Simulation summary

Calculations on TaWIr2 (#123) with r2SCAN meta-GGA yield an EFG asymmetry parameter η at the Ta site of 0.00 and an EFG asymmetry parameter η at the W site of 0.00.

Calculations on LaY2Au2 (#127) with r2SCAN meta-GGA yield an EFG asymmetry parameter η at the La site of 0.00, an yttrium electric field gradient (V_zz) of 7.38 ×10²¹ V/m² and an EFG asymmetry parameter η at the Y site of 0.44.

With r2SCAN meta-GGA, we obtain for PtGeSb (#14) an EFG asymmetry parameter η at the Ge site of 1, an antimony electric field gradient (V_zz) of 8.51 ×10²¹ V/m², an EFG asymmetry parameter η at the Sb site of 0.78, an unsigned quadrupole coupling constant (QCC) of Sb of 112 MHz and a highest Sb NQR frequency of 30.6 MHz.

With r2SCAN meta-GGA, we obtain for CaZn3Sn4O12 (#204) an EFG asymmetry parameter η at the Sn site of 0.00, an oxygen electric field gradient (V_zz) of -6.96 ×10²¹ V/m², an EFG asymmetry parameter η at the O site of 0.99, an unsigned quadrupole coupling constant (QCC) of O of 4.31 MHz and a highest O NQR frequency of 1.14 MHz.

With r2SCAN meta-GGA, we obtain for RhAuBi2 (P-3m1) an EFG asymmetry parameter η at the Rh site of 0.00, a bismuth electric field gradient (V_zz) of 11.6 ×10²¹ V/m², an EFG asymmetry parameter η at the Bi site of 0.00, an unsigned quadrupole coupling constant (QCC) of Bi of 118 MHz and a highest Bi NQR frequency of 19.7 MHz.

Calculations on Cu3ZnCr4O12 (#204) with r²SCAN+U yield an EFG asymmetry parameter η at the Cr site of 0.00, an unsigned quadrupole coupling constant (QCC) of Cr of 0.267 MHz, a highest Cr NQR frequency of 0.134 MHz, an oxygen electric field gradient (V_zz) of -7.15 ×10²¹ V/m², an EFG asymmetry parameter η at the O site of 0.84 and an unsigned quadrupole coupling constant (QCC) of O of 4.43 MHz.

With r²SCAN+rVV10, we obtain for Li2ZnAt4 (#121) an EFG asymmetry parameter η at the At site of 0.32.

Calculations on LaCu3O4 (#223) with r²SCAN+U yield an EFG asymmetry parameter η at the O site of 0.00, an unsigned quadrupole coupling constant (QCC) of O of 5.02 MHz and a highest O NQR frequency of 1.51 MHz.

Calculations on Nb2IrPd2 (#71) with r2SCAN meta-GGA yield an EFG asymmetry parameter η at the Nb site of 0.97, an unsigned quadrupole coupling constant (QCC) of Nb of 11.8 MHz, a highest Nb NQR frequency of 1.81 MHz, a palladium electric field gradient (V_zz) of 4.60 ×10²¹ V/m² and an EFG asymmetry parameter η at the Pd site of 0.34.

With r²SCAN+U, we obtain for Cu3MgMn4O12 (#204) an EFG asymmetry parameter η at the Mn site of 0.00, an unsigned quadrupole coupling constant (QCC) of Mn of 11.7 MHz, a highest Mn NQR frequency of 3.50 MHz, an oxygen electric field gradient (V_zz) of -8.75 ×10²¹ V/m², an EFG asymmetry parameter η at the O site of 0.76 and an unsigned quadrupole coupling constant (QCC) of O of 5.42 MHz.

Calculations on Li2MgPd4Al (#166) with r2SCAN meta-GGA yield an EFG asymmetry parameter η at the Al site of 0.00, an unsigned quadrupole coupling constant (QCC) of Al of 0.990 MHz and a highest Al NQR frequency of 0.297 MHz.

With r2SCAN meta-GGA, we obtain for CaYZn (#107) an EFG asymmetry parameter η at the Zn site of 0.00, an unsigned quadrupole coupling constant (QCC) of Zn of 1.22 MHz and a highest Zn NQR frequency of 0.367 MHz.

With r²SCAN+rVV10, we obtain for BaY2O2 (I4/mmm) an EFG asymmetry parameter η at the Ba site of 0.00 and an EFG asymmetry parameter η at the Y site of 0.00.

With r²SCAN+rVV10, we obtain for LaAuBi (#166) an EFG asymmetry parameter η at the La site of 0.00.

Calculations on SrCa2Sn (Cmcm) with r2SCAN meta-GGA yield an EFG asymmetry parameter η at the Sn site of 0.92.

With r2SCAN meta-GGA, we obtain for Ta2Pd4Pt (#12) an EFG asymmetry parameter η at the Ta site of 0.79, an unsigned quadrupole coupling constant (QCC) of Ta of 162 MHz and a highest Ta NQR frequency of 32.3 MHz.